{"formula": "orthorhombic SrYAgTe3(010) surface", "sg": "Cmcm", "case": "top layer Sr, then 2 Te, from the bulk band edges", "xc": "r²SCAN+rVV10", "surface electron affinity [eV]": 2.37}
{"formula": "Mg2Cd3TeS4", "sg": "I-4m2", "case": "(001) surface, ending in half a plane of Te over Cd, from the bulk band edges", "xc": "r²SCAN+rVV10", "surface electron affinity [eV]": 4.99}
{"formula": "tetragonal Cd2SnSiAs4(100) surface", "sg": "I-4", "case": "14.9 Å thin film", "xc": "PBEsol", "surface electron affinity [eV]": 4.05}
{"formula": "orthorhombic Pb3CdS4(100) surface", "sg": "Imm2", "case": "10.1 Å thin film", "xc": "HSE12+SOC", "surface electron affinity [eV]": 4.05}
{"formula": "rhombohedral double perovskite lanthanum nickel manganite(10-11) surface", "case": "top layer a half-occupied layer of Ni, then O, from the bulk band edges", "xc": "r²SCAN+U", "surface electron affinity [eV]": 2.52}
{"formula": "monoclinic tin(II) methylphosphonate (CH3O3PSn)", "sg": "P21/c", "case": "(010) surface plane, top layer H, then H and C, from the bulk band edges", "xc": "r²SCAN+rVV10", "surface electron affinity [eV]": 1.72}
{"formula": "Hf3S5Te", "sg": "P31m", "case": "sheet, 1 layer", "xc": "rVV10", "surface electron affinity [eV]": 5.03}
{"formula": "TaNbO4", "sg": "C2/m", "case": "(110) surface, ending in O over O and Ta, from the bulk band edges", "xc": "HSE06", "surface electron affinity [eV]": 3.08}
{"formula": "CsAgBr2", "sg": "Cmcm", "case": "(021) surface, ending in Br over Ag, from the bulk band edges", "xc": "r²SCAN+rVV10", "surface electron affinity [eV]": 4.19}
{"formula": "tetragonal erbium orthovanadate (ErVO4)", "sg": "I41/amd", "case": "(110) surface plane, top layer 2 O, then ErV, from the bulk band edges", "xc": "HSE06", "remark": "4f levels left out", "surface electron affinity [eV]": 4.52}
{"formula": "Na2Te2O5", "sg": "C2/c", "case": "(100) surface, ending in O over NaO, from the bulk band edges", "xc": "r²SCAN", "surface electron affinity [eV]": 2.33}
{"formula": "PbS2", "case": "(010) film, about 10 Å thick, with Sn for the outermost Pb", "xc": "PBEsol", "electron affinity [eV]": 4.05}
{"formula": "PbSe2", "sg": "Pa-3", "case": "(100) surface, ending in Se over Pb, from the bulk band edges", "xc": "HSE06", "surface electron affinity [eV]": 3.37}
{"formula": "trigonal In2Ga2AsSb3(11-20) surface", "sg": "P3m1", "case": "6.6 Å thin film", "xc": "r²SCAN+D3(BJ)", "surface electron affinity [eV]": 4.35}
{"formula": "tetragonal CdZnS2(100) surface", "sg": "P-4m2", "case": "top layer CdS, then ZnS, from the bulk band edges", "xc": "HSE06", "surface electron affinity [eV]": 3.96}
{"formula": "orthorhombic lanthanum cuprate (La2CuO4)", "sg": "Cmce", "case": "(110) surface plane, top layer La, then O, from the bulk band edges", "xc": "HSE06", "surface electron affinity [eV]": 0.44}
{"formula": "triclinic MnSb2F12(011) surface", "sg": "P-1", "case": "top layer F, then F and F, from the bulk band edges", "xc": "HSE06", "surface electron affinity [eV]": 5.58}
{"formula": "K2CdSiTe4", "case": "(100) film, about 13 Å thick (on the ordered crystal's own axes), with Se for the outermost Te", "xc": "rVV10", "electron affinity [eV]": 3.82}
{"formula": "wolframite-type scandium tantalate(110) surface", "sg": "P2/c", "case": "7.3 Å thin film", "xc": "r²SCAN", "surface electron affinity [eV]": 3.05}
{"formula": "orthorhombic Rb2PdSe2(011) surface", "sg": "Immm", "case": "top layer Rb, then Se, from the bulk band edges", "xc": "r²SCAN+rVV10", "surface electron affinity [eV]": 2.19}
{"formula": "tetragonal strontium magnesium tungstate(001) surface", "case": "top layer MgWO4, then Sr2O2, from the bulk band edges", "xc": "HSE06", "surface electron affinity [eV]": 2.56}
{"formula": "orthorhombic barium metaniobate (BaNb2O6)", "sg": "C2221", "case": "(001) surface plane, top layer 3 O, then 2 Nb, from the bulk band edges", "xc": "HSE06", "surface electron affinity [eV]": 3.31}
{"formula": "monoclinic SrBiO3(010) surface", "case": "top layer O, then O and SrO, from the bulk band edges", "xc": "r²SCAN", "surface electron affinity [eV]": 4.15}
{"formula": "monoclinic Si2TeSe3(40-1) surface", "sg": "Cm", "case": "top layer Se, then Se, from the bulk band edges", "xc": "r²SCAN+rVV10", "surface electron affinity [eV]": 4.32}
{"formula": "monoclinic Ba5Mo2O10(010) surface", "sg": "Cc", "case": "top layer a half-occupied layer of Ba4O2, then O, from the bulk band edges", "xc": "HSE06", "surface electron affinity [eV]": 0.48}
{"formula": "Cd4Te3S", "sg": "Pmn21", "case": "(100) surface, ending in Cd over 2 Te, from the bulk band edges", "xc": "r²SCAN+rVV10", "surface electron affinity [eV]": 4.38}
{"formula": "tetragonal Sr2CaBN3(110) surface", "sg": "P4/mmm", "case": "top layer Sr2CaBN3, then Sr2CaBN3, from the bulk band edges", "xc": "r²SCAN", "surface electron affinity [eV]": 1.11}
{"formula": "orthorhombic In2TeMoO8(010) surface", "sg": "Cmmm", "case": "6.9 Å thin film", "xc": "r²SCAN", "surface electron affinity [eV]": 4.64}
{"formula": "Na2Li2SrP2", "sg": "R-3m", "case": "(11-20) surface, 11.1 Å film", "xc": "HSE12s", "surface electron affinity [eV]": 2.35}
{"formula": "orthorhombic Mg2NiO3(101) surface", "sg": "Immm", "case": "top layer MgO, then NiO, from the bulk band edges", "xc": "HSE06", "surface electron affinity [eV]": 0.31}
{"formula": "cubic In7AlP8(100) surface", "sg": "F-43m", "case": "top layer a half-occupied layer of In, then 4 P, from the bulk band edges", "xc": "r²SCAN+rVV10", "surface electron affinity [eV]": 3.61}
{"formula": "triclinic C2H6K3O8P(010) surface", "sg": "P-1", "case": "top layer O, then K, from the bulk band edges", "xc": "r²SCAN+rVV10", "surface electron affinity [eV]": 0.99}